Computed values

[r²SCAN+rVV10] InTe (P4/m): formation energy = -0.3 eV/atom; vs lab value: InTe (I4/mcm): formation enthalpy -17.2 kcal/mol, or -0.373 eV/atom (298 K)
[DFT (r2SCAN)] Bi2SiO5 (Cmc21), (310) surface (remark: about 1.4 eV less on a face of like energy): surface electron affinity Eea calculated with a semilocal XC functional = 3.47 eV, surface semilocal IP = 6.78 eV
[hybrid DFT (HSE06)] monoclinic HfO2 (P21/c), vacancy of Hf next to a vacancy of O: trap level Et − Ev (2-/3-) = 5.14 eV, trap depth Ec − Et (2-/3-) = 0.54 eV
[WC] cubic SrLaAuGe (#216), (1 1 0) face, 10.6 Å film (remark: doubtful): electron work function = 2.3 eV
[DFT (r2SCAN)] orthorhombic CsBa(BH4)3 (#18): EFG tensor eigenvalue Vzz for Cs = 3.17 ×10²¹ V/m², ηQ(Cs) = 0.96, Cs quadrupolar coupling magnitude = 0.263 MHz, highest nuclear quadrupole resonance frequency of cesium = 0.051 MHz, EFG tensor eigenvalue Vzz for Ba = 1.74 ×10²¹ V/m², ηQ(Ba) = 0.77
[PBEsol+DMFT] orthorhombic LiRuO3 (#62), (0 0 1) face, 5.0 Å film: maximum PM-phase persistent d-shell moment = 0.768 μB, largest equal-time local magnetic moment of any d shell = 1.794 μB, quasiparticle mass enhancement = 1.814
[r²SCAN + SOC] orthorhombic Ag3PS4 (#31): undoped Seebeck coefficient α at 900 K (scattering rate ∝ DOS) = -850 μV K⁻¹
[DFT (r2SCAN)] Zr12InAl3 (P4/mmm): B0 = 102 GPa
[DFT (r2SCAN)] monoclinic La2RhAgZn (#11): Zn quadrupolar coupling magnitude = 15.4 MHz, highest nuclear quadrupole resonance frequency of zinc = 4.62 MHz
[DFT (r2SCAN)] monoclinic Co2Rh (#8): distance between nearest cobalt atoms = 2.48 Å, dNN(Co–Rh) = 2.51 Å
[r²SCAN+rVV10] cubic CsPaS3 (#221): EFG tensor eigenvalue Vzz for Cs = 0.00 ×10²¹ V/m², EFG tensor eigenvalue Vzz for Pa = 0.00 ×10²¹ V/m², EFG tensor eigenvalue Vzz for S = -0.26 ×10²¹ V/m², ηQ(S) = 0.00, S quadrupolar coupling magnitude = 0.434 MHz, highest nuclear quadrupole resonance frequency of sulfur = 0.217 MHz
[hybrid DFT (HSE06)] monoclinic Sc2CoGaGe (#12), -3% uniaxial strain along [100]: computed Eg = 0.0 eV
[r²SCAN, with independent particles] tetragonal Au3Pb (#139): film extinction coefficient at 193 nm = 1.80, 193 nm refractive index (RI) of the film = 1.14
[DFT (r2SCAN)] tetragonal CeMg2Ag4 (#139): number of electrons in occupied 5d states per Ce atom = 2.5, mean energy of the filled cerium 5d states measured from the Fermi level = -2.22 eV, number of electrons in occupied 4f states per Ce atom = 1.2, mean energy of the filled cerium 4f states measured from the Fermi level = -0.51 eV, number of electrons in occupied 4d states per Ag atom = 9.8, mean energy of the filled silver 4d states measured from the Fermi level = -5.15 eV
[DFT (r2SCAN)] Ba7Zr(BO3)6 (R-3): avg. Bader charge (Ba) = 1.63 e, avg. Bader charge (Zr) = 2.71 e, avg. Bader charge (B) = 2.39 e, avg. Bader charge (O) = -1.58 e
[r²SCAN+rVV10] monoclinic ordered Cd0.5Zn0.5Se (#8), at 300 K: cubic force at classical thermal amplitudes (% of harmonic) = 23, percent of heat-carrying phonon scattering due to four-phonon processes = 20, percentage contribution of tunneling to thermal conductivity = 2
[DFT (r2SCAN)] tetragonal Ca2Ni4RuGe3 (#115): number of electrons in occupied 3d states per Ni atom = 8.9, mean energy of the filled nickel 3d states measured from the Fermi level = -2.22 eV, number of electrons in occupied 4d states per Ru atom = 7.5, mean energy of the filled ruthenium 4d states measured from the Fermi level = -2.64 eV, number of electrons in occupied 4s states per Ge atom = 1.6, mean energy of the filled germanium 4s states measured from the Fermi level = -9.23 eV
[DFT (PBEsol)] Y2IrCo3 (R-3m) (remark: doubtful: it relaxed to a cell whose proportions differ from the given one's by over 8%): net magnetization = 0.3 μB per atom
[DFT (r2SCAN)] triclinic YPtAg (#2): real part of the dielectric function at 633 nm = -0.17, ε″(633 nm) = 12
[PBEsol, with the gap widened to HSE06's] delafossite AgAlO2 (#166): high-frequency dielectric constant with the band gap corrected to the HSE06 value = 5.1, static dielectric constant with the band gap corrected to the HSE06 value = 9.7
[DFT (r2SCAN)] hexagonal Y3Pd2PtSn3 (#189): absorption cross section per particle volume (C_abs/V) for a small sphere immersed in water, 400 to 700 nm = 13 μm²/μm³, absorption cross section per particle volume (C_abs/V) for a small sphere immersed in water, 700 to 1350 nm = 2.8 μm²/μm³
[r²SCAN+rVV10] CdIn4Br6 (P4/mnc): rms vibrational amplitude of cadmium in the c direction at 298 K = 0.140 Å, u_rms of Cd perpendicular to c at 298 K = 0.156 Å, rms vibrational amplitude of indium in the c direction at 298 K = 0.224 Å, u_rms of In perpendicular to c at 298 K = 0.202 Å, rms vibrational amplitude of bromine in the c direction at 298 K = 0.153 Å, u_rms of Br perpendicular to c at 298 K = 0.153 Å
[r²SCAN+rVV10] tetragonal KTcP (#129): EFG tensor eigenvalue Vzz for K = -0.87 ×10²¹ V/m², ηQ(K) = 0.00, K quadrupolar coupling magnitude = 1.27 MHz, highest nuclear quadrupole resonance frequency of potassium = 0.633 MHz, EFG tensor eigenvalue Vzz for Tc = 8.24 ×10²¹ V/m², ηQ(Tc) = 0.00
[r²SCAN+rVV10] 2H graphite (C): C root mean square displacement (1D RMSD) at 0 K = 0.050 Å
[HSE06 + SOC] Rb2Al2Sb2O7 (P-3m1), holes: thermoelectric power at room temperature and a carrier density of 1e+18 cm⁻³ = 738 μV K⁻¹, thermoelectric power at room temperature and a carrier density of 1e+19 cm⁻³ = 540 μV K⁻¹, thermoelectric power at room temperature and a carrier density of 1e+20 cm⁻³ = 341 μV K⁻¹, thermoelectric power at room temperature and a carrier density of 1e+21 cm⁻³ = 144 μV K⁻¹
[r²SCAN+rVV10] monoclinic Tl2PuGeSe4 (#10): valence-band separation Ev1 − Ev2 within the VBM spin channel = 0.37 eV
[GLLB-SC] AlN, +1.12% shear strain between [11-20] and [1-100]: reciprocal of the direction-averaged inverse hole effective mass = 0.756 m0
[r²SCAN+rVV10] monoclinic CsRbGeSeS2 (#12): effective mass of electrons = 1.50 m0
[DFT (r2SCAN)] rhombohedral Sc4IrZnGa2 (#166), (0001) face, terminated by Sc over Ga: electron work function = 2.8 eV
[DFT (r2SCAN)] tetragonal Sc2Ti2SbAs (#107), (1 0 3) face, terminated by Ti over Sb and, on the other side, terminated by As over ScTi: averaged surface energy E_surf = 1.51 J/m², mean surface stress (fxx + fyy)/2 (tension positive) = 0.7 N/m
[r²SCAN+rVV10 shifted to the HSE06 gap] monoclinic C35H27N3O2 (#5): static refractive index n(0) = 1.78, electronic part of the relative permittivity (εel) = 3.17, real part of the complex refractive index at 589 nm = 1.83, optical birefringence (λ → ∞) = 0.098, Δn at 589 nm = 0.112, V-number = 21
[DFT (PBEsol)] t-ZrO2 (remark: doubtful): Grüneisen parameter at room temperature = 2.163